Q: What does r2SCAN+rVV10 give for AuClRb<sub>2</sub> in Cmcm, no. 63?
A: The electron DOS effective mass is 1.2 m0, the conduction-band effective DOS at 300 K is 3.2e+19 cm⁻³, the ΔE to next CB is 1.60 eV, the hole effective mass m<sub>p</sub>* is 0.82 m0, the hole density-of-states effective mass is 1.5 m0 and the VB effective density of states at 300 K is 4.6e+19 cm⁻³.

Q: What does r2SCAN+rVV10 give for BiBr<sub>8</sub>Na<sub>2</sub>Sn in P2/m, no. 10?
A: The electron DOS effective mass is 5.4 m0, the conduction-band effective DOS at 300 K is 3.2e+20 cm⁻³, the gap to the next-higher conduction band in the same spin channel is 1.51 eV, the hole effective mass m<sub>p</sub>* is 2.8 m0, the hole density-of-states effective mass is 4.6 m0 and the VB effective density of states at 300 K is 2.5e+20 cm⁻³.

Q: What does r2SCAN give for Mg2CoCr3S8 in R-3m?
A: The electron DOS effective mass is 1.5 m0, the conduction-band effective DOS at 300 K is 4.4e+19 cm⁻³, the gap to the next-higher conduction band in the same spin channel is 0.42 eV, the hole effective mass m<sub>p</sub>* is 5.0 m0, the hole density-of-states effective mass is 9.9 m0 and the VB effective density of states at 300 K is 7.8e+20 cm⁻³.

Q: What does r2SCAN+U give for LaMo<sub>4</sub>O<sub>14</sub>Y<sub>3</sub> in P-1, no. 2?
A: The electron DOS effective mass is 1.3 m0, the conduction-band effective DOS at 300 K is 3.7e+19 cm⁻³, the gap to the next-higher conduction band in the same spin channel is 0.48 eV, the energy offset to the CBM of the other spin channel is 1.26 eV, the hole effective mass m<sub>p</sub>* is 2.3 m0 and the hole density-of-states effective mass is 2.5 m0.

Task: estimate the r2SCAN+rVV10 result for Cl<sub>8</sub>RuS<sub>3</sub> in P-1, no. 2.
Answer: electron DOS effective mass 3.5 m0, conduction-band effective DOS at 300 K 1.7e+20 cm⁻³, ΔE to next CB 0.05 eV, hole effective mass m<sub>p</sub>* 22 m0, hole density-of-states effective mass 16 m0 and VB effective density of states at 300 K 1.6e+21 cm⁻³

Q: What does r2SCAN+rVV10 give for AsCsMg in P4/nmm, no. 129?
A: The electron DOS effective mass is 0.52 m0, the conduction-band effective DOS at 300 K is 9.3e+18 cm⁻³, the ΔE to next CB is 0.48 eV, the hole effective mass m<sub>p</sub>* is 0.86 m0, the hole density-of-states effective mass is 2.3 m0 and the VB effective density of states at 300 K is 8.7e+19 cm⁻³.

Q: What does r2SCAN give for Na2NiVS4 in P-1?
A: The electron DOS effective mass is 14 m0, the conduction-band effective DOS at 300 K is 1.4e+21 cm⁻³, the gap to the next-higher conduction band in the same spin channel is 0.47 eV, the hole effective mass m<sub>p</sub>* is 2.4 m0, the hole density-of-states effective mass is 3.1 m0 and the VB effective density of states at 300 K is 1.4e+20 cm⁻³.

Q: What does r2SCAN+rVV10 give for C<sub>10</sub>H<sub>5</sub>ClO<sub>3</sub> in P-1, no. 2?
A: The electron DOS effective mass is 8.4 m0, the conduction-band effective DOS at 300 K is 6.1e+20 cm⁻³, the ΔE to next CB is 0.02 eV, the hole effective mass m<sub>p</sub>* is 19 m0, the hole density-of-states effective mass is 14 m0 and the VB effective density of states at 300 K is 1.3e+21 cm⁻³.

Task: estimate the r2SCAN result for As<sub>2</sub>F<sub>14</sub>K<sub>4</sub>Sn in P-1, no. 2.
Answer: electron DOS effective mass 3.9 m0, conduction-band effective DOS at 300 K 1.9e+20 cm⁻³, ΔE to next CB 0.50 eV, hole effective mass m<sub>p</sub>* 22 m0, hole density-of-states effective mass 16 m0 and VB effective density of states at 300 K 1.6e+21 cm⁻³

Q: What does r2SCAN give for AuF<sub>6</sub>NaRb<sub>2</sub> in I4/m, no. 87?
A: The electron DOS effective mass is 12 m0, the conduction-band effective DOS at 300 K is 9.9e+20 cm⁻³, the ΔE to next CB is 4.05 eV, the hole effective mass m<sub>p</sub>* is 7.8 m0, the hole density-of-states effective mass is 21 m0 and the VB effective density of states at 300 K is 2.4e+21 cm⁻³.

Task: estimate the r2SCAN result for AuCrGeS<sub>3</sub> in Cmcm, no. 63.
Answer: electron DOS effective mass 1.7 m0, conduction-band effective DOS at 300 K 5.6e+19 cm⁻³, gap to the next-higher conduction band in the same spin channel 0.46 eV, hole effective mass m<sub>p</sub>* 2.2 m0, hole density-of-states effective mass 3.8 m0 and VB effective density of states at 300 K 1.8e+20 cm⁻³

Q: What does r2SCAN+rVV10 give for C9H9CuNO2S in P-1?
A: The electron DOS effective mass is 14 m0, the conduction-band effective DOS at 300 K is 1.4e+21 cm⁻³, the gap to the next-higher conduction band in the same spin channel is 0.01 eV, the hole effective mass m<sub>p</sub>* is 19 m0, the hole density-of-states effective mass is 12 m0 and the VB effective density of states at 300 K is 9.8e+20 cm⁻³.

Task: estimate the r2SCAN+rVV10 result for AsIn<sub>3</sub>S<sub>3</sub> in Cm, no. 8.
Answer: electron DOS effective mass 0.15 m0, conduction-band effective DOS at 300 K 1.4e+18 cm⁻³, ΔE to next CB 1.01 eV, hole effective mass m<sub>p</sub>* 0.80 m0, hole density-of-states effective mass 2.4 m0 and VB effective density of states at 300 K 9.5e+19 cm⁻³

Task: estimate the r2SCAN result for CuNbO<sub>3</sub> in P2<sub>1</sub>/c, no. 14.
Answer: electron DOS effective mass 1.5 m0, conduction-band effective DOS at 300 K 4.6e+19 cm⁻³, ΔE to next CB 0.10 eV, hole effective mass m<sub>p</sub>* 3.2 m0, hole density-of-states effective mass 6.8 m0 and VB effective density of states at 300 K 4.4e+20 cm⁻³

Task: estimate the r2SCAN+rVV10 result for C<sub>3</sub>H<sub>6</sub>N<sub>8</sub>O<sub>3</sub> in P2<sub>1</sub>/c, no. 14.
Answer: electron DOS effective mass 3.3 m0, conduction-band effective DOS at 300 K 1.5e+20 cm⁻³, ΔE to next CB 0.00 eV, hole effective mass m<sub>p</sub>* 7.3 m0, hole density-of-states effective mass 5.8 m0 and VB effective density of states at 300 K 3.5e+20 cm⁻³

Q: What does r2SCAN+rVV10 give for C14H10N2OS in Pc?
A: The electron DOS effective mass is 5.1 m0, the conduction-band effective DOS at 300 K is 2.9e+20 cm⁻³, the ΔE to next CB is 0.00 eV, the hole effective mass m<sub>p</sub>* is 1.5 m0, the hole density-of-states effective mass is 3.0 m0 and the VB effective density of states at 300 K is 1.3e+20 cm⁻³.

Task: estimate the r2SCAN+U result for Na2LiMoCl6 in R3.
Answer: electron DOS effective mass 6.2 m0, conduction-band effective DOS at 300 K 3.8e+20 cm⁻³, gap to the next-higher conduction band in the same spin channel 0.03 eV, energy offset to the CBM of the other spin channel 0.54 eV, hole effective mass m<sub>p</sub>* 2.6 m0 and hole density-of-states effective mass 3.4 m0

Task: estimate the r2SCAN+rVV10 result for C<sub>7</sub>H<sub>16</sub>N<sub>2</sub>O<sub>4</sub>S in P-1, no. 2.
Answer: electron DOS effective mass 1.9 m0, conduction-band effective DOS at 300 K 6.5e+19 cm⁻³, ΔE to next CB 0.27 eV, hole effective mass m<sub>p</sub>* 4.1 m0, hole density-of-states effective mass 9.3 m0 and VB effective density of states at 300 K 7.1e+20 cm⁻³

Q: What does r2SCAN+U give for NaCaCeBr6 in P-31c, No. 163?
A: The electron DOS effective mass is 35 m0, the conduction-band effective DOS at 300 K is 5.3e+21 cm⁻³, the gap to the next-higher conduction band in the same spin channel is 0.00 eV, the energy offset to the CBM of the other spin channel is 0.83 eV, the hole density-of-states effective mass is 25 m0 and the VB effective density of states at 300 K is 3.1e+21 cm⁻³.

Task: estimate the r2SCAN result for F<sub>4</sub>InK<sub>3</sub> in Pmn2<sub>1</sub>, no. 31.
Answer: electron DOS effective mass 2.0 m0, conduction-band effective DOS at 300 K 7e+19 cm⁻³, ΔE to next CB 0.00 eV, hole effective mass m<sub>p</sub>* 1.5 m0, hole density-of-states effective mass 3.1 m0 and VB effective density of states at 300 K 1.4e+20 cm⁻³

Q: What does r2SCAN+rVV10 give for FIrS in P3m1, no. 156?
A: The electron DOS effective mass is 7.0 m0, the conduction-band effective DOS at 300 K is 4.6e+20 cm⁻³, the ΔE to next CB is 1.10 eV, the hole effective mass m<sub>p</sub>* is 1.0 m0, the hole density-of-states effective mass is 1.3 m0 and the VB effective density of states at 300 K is 3.8e+19 cm⁻³.

Q: What does r2SCAN+rVV10 give for GaGeAsS in P3m1?
A: The electron DOS effective mass is 0.99 m0, the conduction-band effective DOS at 300 K is 2.5e+19 cm⁻³, the ΔE to next CB is 0.58 eV, the hole effective mass m<sub>p</sub>* is 0.40 m0, the hole density-of-states effective mass is 1.2 m0 and the VB effective density of states at 300 K is 3.2e+19 cm⁻³.

Q: What does r2SCAN give for KNaRhF6 in P312?
A: The electron DOS effective mass is 25 m0, the conduction-band effective DOS at 300 K is 3.1e+21 cm⁻³, the gap to the next-higher conduction band in the same spin channel is 2.28 eV, the hole density-of-states effective mass is 31 m0, the VB effective density of states at 300 K is 4.3e+21 cm⁻³ and the energy offset ΔE to the next same-spin valence band is 0.01 eV.